Computed values

SrRh2S6 (P-31m) | PBEsol+DMFT | electronic heat capacity coefficient γ: 10.422 mJ/(mol K²)
amorphous Si64C20H8N8 at 2.433 g/cm³ | r²SCAN+rVV10 (remark: a learned potential made the glass) | vibrational entropy at 300 K: 1.67 k_B per atom | zero-point energy: 93.8 meV/atom
Zn3GaAl (P63mc) | r2SCAN meta-GGA | energy above hull: 61 meV/atom | cohesive energy: 2.11 eV/atom | states at Fermi level: 0.29 per eV per atom | unenhanced Sommerfeld coefficient: 3.35 mJ/(mol K²) | density: 6.35 g/cm³
monoclinic Re1 S6 V2 (#8), +0.75% axial strain in the [010] direction | PBEsol+DMFT | electronic heat capacity coefficient γ: 10.098 mJ/(mol K²)
tetragonal Cu4 Ga3 Ni1 Y2 (#115) | r2SCAN meta-GGA | energy above hull: 92 meV/atom | cohesive energy: 4.08 eV/atom | states at Fermi level: 0.60 per eV per atom | unenhanced Sommerfeld coefficient: 14.2 mJ/(mol K²) | density: 7.11 g/cm³
hexagonal HfB₂ | PBEsol with spin–orbit coupling | electron phonon coupling lambda: 0.12 | three lowest branches share of lambda: 51 % | superconducting temperature: 0.00 K | superconducting temperature anisotropic: 0.00 K | Sommerfeld coefficient with phonon enhancement: 0.70 mJ/(K² mol of formula units) | states of both spins at Fermi level: 0.09 per eV per atom; vs experiment: Sommerfeld coefficient 0.999 mJ/(mol K²)
monoclinic O3 Pb1 Zr1 (#8) | r2SCAN meta-GGA | isochoric heat capacity (50 K): 29.0 J/(mol K) | isochoric heat capacity (100 K): 56.0 J/(mol K) | isochoric heat capacity (200 K): 89.0 J/(mol K) | isochoric heat capacity (298 K): 104.0 J/(mol K) | isochoric heat capacity (600 K): 118.5 J/(mol K) | isochoric heat capacity (1000 K): 122.5 J/(mol K)
orthorhombic Ir5 Pd1 V2 (#38) | r2SCAN meta-GGA | energy above hull: 56 meV/atom | cohesive energy: 6.58 eV/atom | states at Fermi level: 0.51 per eV per atom | unenhanced Sommerfeld coefficient: 9.60 mJ/(mol K²) | density: 17.54 g/cm³ | formation energy with spin-orbit coupling: -0.450 eV/atom
tetragonal Sn1 Ti2 (#139) | PBEsol+DMFT | electronic heat capacity coefficient γ: 9.915 mJ/(mol K²)
Cu3Sn with Sb on 5 of 10 Sn sites | r2SCAN meta-GGA | volume change on forming from the elements: -10.7 % | heat of formation: 0.0466 eV/atom | energy above competing phases: 0.060 eV/atom
CaN (C2/m) | r2SCAN meta-GGA | vibrational entropy (50 K): 1.8 J/(mol K) | vibrational entropy (100 K): 9.4 J/(mol K) | vibrational entropy (200 K): 28.2 J/(mol K) | vibrational entropy (298 K): 43.6 J/(mol K) | vibrational entropy (600 K): 74.6 J/(mol K) | vibrational entropy (1000 K): 99.0 J/(mol K)
orthorhombic Bi1 O3 Sb1 (#58) | r²SCAN+rVV10 | isochoric heat capacity (50 K): 31.0 J/(mol K) | isochoric heat capacity (100 K): 57.5 J/(mol K) | isochoric heat capacity (200 K): 87.0 J/(mol K) | isochoric heat capacity (298 K): 102.0 J/(mol K) | isochoric heat capacity (600 K): 117.5 J/(mol K) | isochoric heat capacity (1000 K): 122.0 J/(mol K)